First-principles data

Ca4SbAsO (I4mm, No. 107) by r²SCAN → quadrupole coupling size (As) 22.0 MHz, highest NQR line (As) 11.0 MHz, field gradient Vzz (O) 2.29 ×10²¹ V/m², field gradient's asymmetry (O) 0.00, quadrupole coupling size (O) 1.42 MHz, highest NQR line (O) 0.426 MHz
Zn2Au4Hf (R-3m, No. 166) by r²SCAN → quadrupole coupling size (Zn) 13.2 MHz, highest NQR line (Zn) 3.95 MHz
ZnCa2Sr (Immm, No. 71) by r²SCAN → quadrupole coupling size (Ca) 1.41 MHz, highest NQR line (Ca) 0.302 MHz, field gradient Vzz (Zn) -2.52 ×10²¹ V/m², field gradient's asymmetry (Zn) 0.54, quadrupole coupling size (Zn) 7.44 MHz, highest NQR line (Zn) 2.12 MHz
LiRbTeO4 (I-4, No. 82) by r²SCAN → quadrupole coupling size (O) 9.09 MHz, highest NQR line (O) 2.73 MHz
ThCrSrN4 (P21/m, No. 11) by r²SCAN → quadrupole coupling size (Cr) 17.9 MHz, highest NQR line (Cr) 8.95 MHz, field gradient Vzz (Th) 30.8 ×10²¹ V/m², field gradient's asymmetry (Th) 0.60, quadrupole coupling size (Th) 2318 MHz, highest NQR line (Th) 655 MHz
Nb5Ga2Al (I4/mcm) by r²SCAN → quadrupole coupling size (Al) 0.959 MHz, highest NQR line (Al) 0.288 MHz
IrRu4Nb4 (I4/mmm, No. 139) by r²SCAN → quadrupole coupling size (Ru) 34.5 MHz, highest NQR line (Ru) 9.51 MHz
Cr3MnMg2S8 (R-3m, No. 166) by r²SCAN → quadrupole coupling size (Mn) 7.76 MHz, highest NQR line (Mn) 2.33 MHz, field gradient Vzz (Cr) -0.96 ×10²¹ V/m², field gradient's asymmetry (Cr) 0.78, quadrupole coupling size (Cr) 3.49 MHz, highest NQR line (Cr) 1.92 MHz
KNaAuP (P21/m) by r2SCAN+rVV10 → quadrupole coupling size (Na) 1.62 MHz, highest NQR line (Na) 0.818 MHz, field gradient Vzz (P) -3.46 ×10²¹ V/m², field gradient's asymmetry (P) 0.08
In2Rh3V (P4/mmm, No. 123) by r²SCAN → quadrupole coupling size (In) 97.7 MHz, highest NQR line (In) 16.3 MHz
CrMnRb2S4 (Fddd, No. 70) by r2SCAN+rVV10 → quadrupole coupling size (Mn) 26.7 MHz, highest NQR line (Mn) 8.00 MHz, field gradient Vzz (Cr) 0.78 ×10²¹ V/m², field gradient's asymmetry (Cr) 0.86, quadrupole coupling size (Cr) 2.83 MHz, highest NQR line (Cr) 1.58 MHz
TiZrSbP (P-3m1, No. 164) by r²SCAN → quadrupole coupling size (Ti) 6.00 MHz, highest NQR line (Ti) 1.29 MHz, field gradient Vzz (Sb) -6.58 ×10²¹ V/m², field gradient's asymmetry (Sb) 0.00, quadrupole coupling size (Sb) 86.4 MHz, highest NQR line (Sb) 25.9 MHz